We ran r2SCAN meta-GGA on La2AsBi (R-3m, no. 166) (remark: without LO-TO splitting) and found that its highest zone-center phonon is 146 cm-1.
We ran Eliashberg theory (on r2SCAN's linear response, with PBEsol's spin-orbit correction) on ThWB4 (Cmmm, no. 65) and found that its Sommerfeld coefficient γ in r2SCAN, with any correction for spin-orbit coupling is 5.75 mJ/(mol K²), its superconducting temperature by anisotropic Eliashberg theory in r2SCAN, with any correction for spin-orbit coupling is 0.0 K, its electron-phonon coupling λ is 0.32, its superconducting temperature by isotropic Eliashberg theory is 0.0 K, its product of λ and the phonons' mean square energy in r2SCAN, with any correction for spin-orbit coupling is 675 meV² and its logarithmic mean energy of the phonons that couple in r2SCAN, with any correction for spin-orbit coupling is 30.8 meV.
When Cr2MnSi (Immm, no. 71) is calculated with r2SCAN meta-GGA, the Neel temperature is 1200 K, the mean field temperature is 1730 K and the Curie Weiss temperature is -2200 K.
When p-type transport in LiNb3O8 (C2/c, no. 15) is calculated with HSE06 + spin-orbit coupling, the Seebeck coefficient at 900 K (doping 1e+18 per cm³) is 818 μV/K, the Seebeck coefficient at 900 K (doping 1e+19 per cm³) is 620 μV/K, the Seebeck coefficient at 900 K (doping 1e+20 per cm³) is 422 μV/K and the Seebeck coefficient at 900 K (doping 1e+21 per cm³) is 230 μV/K.
When TeO2 (101) [P41212] covered by Pt (111) [Fm-3m] is calculated with r2SCAN+rVV10, the shortest distance across is 2.09 Å and the interface dipole is 0.93 eV.
We ran HSE06+BSE on CaLaNO (R3m, no. 160) (on the lattice of SrLaNO) (remark: doubtful) and found that its binding energy of the lowest direct exciton is 0.345 eV, its energy of the lowest bright exciton is 2.752 eV and its refractive index at 589 nm with excitons is 2.537.
When SrCuAs2 (I4/mmm) is calculated with r2SCAN meta-GGA, the interband ε2 (3 eV) is 6.1 and the interband ε2 (5 eV) is 8.0.
We ran DFT (PBEsol) on Co5NiIn6 (Cmmm, no. 65) and found that its magnetic moment is 0.19 μB/atom.